Calculated properties

Formula  Symmetry  System  Theory  Remark  Result
Sr2CaGaN3  P4/mmm  -  SOGGA  -  lowest zone-centre optic mode frequency (negative when imaginary) 76.64 cm⁻¹
Au₃V  #123  -  PET-MAD-S 1.6 (machine-learned potential)  not the ground state  lowest zone-centre optic mode frequency (negative when imaginary) 44.86 cm⁻¹
Cd₃Se₇Zn₄  #146  -  r2SCAN  -  lowest zone-centre optic mode frequency (negative when imaginary) 50.57 cm⁻¹
AuGa₂Zr  #123  -  PET-MAD-S 1.6 (machine-learned potential)  -  lowest zone-centre optic mode frequency (negative when imaginary) 80.29 cm⁻¹
InGa3Te3S  P3m1  -1% biaxial strain in the (0001) plane  HSE06+D3  -  lowest zone-centre optic mode frequency (negative when imaginary) 14.64 cm⁻¹
Al₂GaP₃  #71  in the unit cell of GaAl₂As₃  LDA  -  lowest zone-centre optic mode frequency (negative when imaginary) 29.72 cm⁻¹
Ga4NAs2P  P3m1  -  PET-MAD-S 1.6 (machine-learned potential)  -  lowest zone-centre optic mode frequency (negative when imaginary) 56.42 cm⁻¹
IrMo₂Rh  #123  -  PBEsol  -  lowest zone-centre optic mode frequency (negative when imaginary) 121.6 cm⁻¹
CaGa₂O₄  #4  -  HSE06  -  lowest zone-centre optic mode frequency (negative when imaginary) 68.02 cm⁻¹
I₂O₆RbTl  #6  in the unit cell of KRbI₂O₆  PBEsol  -  lowest zone-centre optic mode frequency (negative when imaginary) 24.89 cm⁻¹
C₂N₃Nb₂W₃  #156  -  PBEsol  -  lowest zone-centre optic mode frequency (negative when imaginary) 90.68 cm⁻¹; phonon-limited basal-plane resistivity at room temperature 25.94 μΩ·cm; c-axis resistivity due to electron-phonon scattering at room temperature 42.73 μΩ·cm; EPC constant λ 0.331; electronic MFP λ_e (T = 300 K) 9.900 nm
KMgPO4  P21/c  -  PBEsol  -  lowest zone-centre optic mode frequency (negative when imaginary) 41.77 cm⁻¹; ε_∞ (isotropic average) 2.382; long-wavelength index of refraction (isotropic average) 1.543
In3Ga2Al2As7  R3m  -  r2SCAN  -  lowest zone-centre optic mode frequency (negative when imaginary) 30.57 cm⁻¹
As₂CdP₂Sr₄Zn  #6  -  PBEsol  -  lowest zone-centre optic mode frequency (negative when imaginary) 47.71 cm⁻¹
Au₂Ca₂F₂SeTe  #99  in the unit cell of Ca₂Ag₂SeTeF₂  r2SCAN  -  lowest zone-centre optic mode frequency (negative when imaginary) -67.82 cm⁻¹
InPt₂SiZn₄  #187  -  PET-OMAD-S (machine-learned potential)  -  lowest zone-centre optic mode frequency (negative when imaginary) 36.50 cm⁻¹
P₂STe₂  #166  -  PET-OMat-S+D3(BJ) (machine-learned potential)  -  lowest zone-centre optic mode frequency (negative when imaginary) 61.82 cm⁻¹
RbNiAsF6  P3  -  CHGNet 0.3.0 (machine-learned potential)  doubtful  lowest zone-centre optic mode frequency (negative when imaginary) 58.92 cm⁻¹
L12 InNi₃  -  -  rVV10  -  lowest zone-centre optic mode frequency (negative when imaginary) 124.7 cm⁻¹
GeMg₂P₄Pb  #82  in the unit cell of Mg₂PbGeAs₄  PBEsol  -  lowest zone-centre optic mode frequency (negative when imaginary) 82.39 cm⁻¹
Br₂ClInMg  #123  uniaxially strained by +3% along [110], zero transverse strain  PBEsol  -  lowest zone-centre optic mode frequency (negative when imaginary) -35.28 cm⁻¹
Mo₄Nb₃Ta  #47  under uniaxial strain of +1.6% in the [010] direction  PET-OMat-S (machine-learned potential)  -  lowest zone-centre optic mode frequency (negative when imaginary) 88.29 cm⁻¹
AsIn₄NP₂  #8  -  r2SCAN  -  lowest zone-centre optic mode frequency (negative when imaginary) 51.10 cm⁻¹
GaInSrZn₂  #44  -  PBEsol  -  lowest zone-centre optic mode frequency (negative when imaginary) 73.58 cm⁻¹; EPC constant λ 0.401; electronic MFP λ_e (T = 300 K) 9.957 nm
Cs₂F₆PbZn  #225  in the unit cell of Rb₂PbZnF₆  PBEsol  -  lowest zone-centre optic mode frequency (negative when imaginary) 68.93 cm⁻¹; ε_∞ (isotropic average) 2.983; long-wavelength index of refraction (isotropic average) 1.727; birefringence Δn (n_e − n_o) 0.000
Be₂CdSe₂Te₄Zn₃  #5  under uniaxial strain of -2% in the [100] direction  HSE06  -  lowest zone-centre optic mode frequency (negative when imaginary) 46.79 cm⁻¹
beta1-AlCu₃  #225  under uniaxial strain of +0.75% in the [111] direction  PBEsol  -  lowest zone-centre optic mode frequency (negative when imaginary) 155.6 cm⁻¹
brownmillerite-type In₂O₅Sr₂  -  under uniaxial strain of +1% in the [001] direction  PBEsol  -  lowest zone-centre optic mode frequency (negative when imaginary) 69.88 cm⁻¹
Sc2NiAs  Amm2  -  HSE06  -  lowest zone-centre optic mode frequency (negative when imaginary) 134.8 cm⁻¹
GaIn₃S₄  #160  -  MACE-MPA-0+D3(BJ) (machine-learned potential)  -  lowest zone-centre optic mode frequency (negative when imaginary) 18.92 cm⁻¹
VN  P-62m  -  PBEsol  -  lowest zone-centre optic mode frequency (negative when imaginary) 242.1 cm⁻¹
Ba₂N  #129  -  optPBE-vdW  -  lowest zone-centre optic mode frequency (negative when imaginary) 31.18 cm⁻¹